{"formula": "ZrNi3Ge2", "sg": "C2/m", "xc": "r2SCAN, quasi-harmonic to first order, at constant pressure, with the electrons' part, if any", "heat capacity at constant pressure at 300 K (r2SCAN) [J/(mol K)]": 144.0}
{"formula": "BaErCuS3", "sg": "Cmcm", "xc": "r2SCAN", "constant-volume heat capacity at 50 K [J/(mol K)]": 47.4, "constant-volume heat capacity at 100 K [J/(mol K)]": 93.6, "constant-volume heat capacity at 200 K [J/(mol K)]": 129.6, "constant-volume heat capacity at 298 K [J/(mol K)]": 139.8, "constant-volume heat capacity at 600 K [J/(mol K)]": 147.0, "constant-volume heat capacity at 1000 K [J/(mol K)]": 148.8}
{"formula": "TaMnNi2", "sg": "P4/mmm", "xc": "r2SCAN", "formation energy relative to the convex hull [meV per atom]": 101, "atomisation energy per atom [eV/atom]": 5.31, "density of states at the Fermi level [per eV per atom]": 0.40, "unenhanced Sommerfeld coefficient γ [mJ/(mol K²)]": 3.72, "crystal density [g/cm3]": 11.74, "formation energy with SOC [eV/atom]": -0.194}
{"formula": "Ba2GeSb2", "sg": "C2/m", "xc": "r2SCAN+rVV10", "formation energy relative to the convex hull [meV per atom]": 57, "atomisation energy per atom [eV/atom]": 3.75, "density of states at the Fermi level [per eV per atom]": 0.019, "unenhanced Sommerfeld coefficient γ [mJ/(mol K²)]": 0.25, "crystal density [g/cm3]": 5.62, "formation energy with SOC [eV/atom]": -0.927}
{"formula": "Sc6Cu2Al", "sg": "Immm", "xc": "r2SCAN", "formation energy relative to the convex hull [meV per atom]": 31, "atomisation energy per atom [eV/atom]": 4.18, "density of states at the Fermi level [per eV per atom]": 0.80, "unenhanced Sommerfeld coefficient γ [mJ/(mol K²)]": 16.92, "crystal density [g/cm3]": 3.81}
{"formula": "SiC3", "sg": "P31m", "xc": "PET-OMAD-S (machine-learned potential)", "mean linear expansion coefficient α at 300 K [ppm/°C]": 1.921, "Grüneisen parameter at 300 K": 0.709, "constant-pressure heat capacity (Cp) at 300 K [J/(mol K)]": 44.56, "298.15 K entropy [J/(mol K)]": 24.532}
{"formula": "TiNiGe", "sg": "Pnma", "xc": "r2SCAN", "lowest zone-center optical phonon frequency (negative if imaginary) [cm-1]": 112.3, "mean linear expansion coefficient α at 300 K [ppm/°C]": 9.249, "Grüneisen parameter at 300 K": 1.724, "constant-pressure heat capacity (Cp) at 300 K [J/(mol K)]": 69.09, "298.15 K entropy [J/(mol K)]": 80.31}
{"formula": "Pt2VSe6", "sg": "P2_1/m", "xc": "r2SCAN+rVV10", "formation energy relative to the convex hull [meV per atom]": 60, "atomisation energy per atom [eV/atom]": 4.23, "density of states at the Fermi level [per eV per atom]": 0.16, "unenhanced Sommerfeld coefficient γ [mJ/(mol K²)]": 3.42, "crystal density [g/cm3]": 7.64, "formation energy with SOC [eV/atom]": -0.517}
{"formula": "Sr3Cu3Zn2", "sg": "Cmcm", "xc": "r2SCAN", "formation energy relative to the convex hull [meV per atom]": 50, "atomisation energy per atom [eV/atom]": 2.60, "density of states at the Fermi level [per eV per atom]": 0.56, "unenhanced Sommerfeld coefficient γ [mJ/(mol K²)]": 10.48, "crystal density [g/cm3]": 4.88}
{"formula": "Ni2AgZn9", "sg": "P4/mmm", "xc": "r2SCAN", "formation energy relative to the convex hull [meV per atom]": 57, "atomisation energy per atom [eV/atom]": 2.23, "density of states at the Fermi level [per eV per atom]": 0.29, "unenhanced Sommerfeld coefficient γ [mJ/(mol K²)]": 8.2, "crystal density [g/cm3]": 8.46}
{"formula": "amorphous Zn80W20 oxide", "xc": "r2SCAN+rVV10", "remark": "a learned potential made the glass", "phonon entropy Sph (T = 300 K) [k_B per atom]": 2.83, "zero-point energy per atom [meV per atom]": 63.0}
{"formula": "BaVTeO6", "sg": "P-31c", "xc": "r2SCAN", "vibrational contribution to the entropy at 50 K [J/(mol K)]": 18.9, "vibrational contribution to the entropy at 100 K [J/(mol K)]": 54.9, "vibrational contribution to the entropy at 200 K [J/(mol K)]": 124.2, "vibrational contribution to the entropy at 298 K [J/(mol K)]": 184.5, "vibrational contribution to the entropy at 600 K [J/(mol K)]": 317.7, "vibrational contribution to the entropy at 1000 K [J/(mol K)]": 426.6}